r2SCAN with HSE06 band edges predicts that the Hf self-interstitial in Y4Hf3O12 (No. 2) (growth conditions most conducive to defect formation) (remark: further charges may be stable) has a charge-state +4 formation energy (E_F at the VB maximum) of -13.46 eV, a charge-state +3 formation energy (E_F at the VB maximum) of -9.11 eV, a charge-state +2 formation energy (E_F at the VB maximum) of -4.81 eV, a charge-state +1 formation energy (E_F at the VB maximum) of 0.00 eV, a charge-state 0 formation energy (E_F at the VB maximum) of 5.11 eV and a charge-state -1 formation energy (E_F at the VB maximum) of 10.33 eV.
r2SCAN+rVV10 with HSE06 band edges gives interstitial S in orthorhombic GeS (Pnma) (in the growth that favours it most) a charge-state -2 formation energy (E_F at the VB maximum) of 5.20 eV.